Calculated properties

CsAgTe [P4/nmm] | DFT-HSE06 | calculated least direct gap 1.87 eV
HfBr2Cl2 [P2/c] | DFT-HSE06 | calculated least direct gap 4.44 eV
Tl2BiSbTe4 [R-3m] | DFT-HSE06 | calculated least direct gap 0.52 eV
lithium cadmium vanadium oxide (LiCdVO4) [Cmcm] | DFT-HSE06 | calculated least direct gap 4.46 eV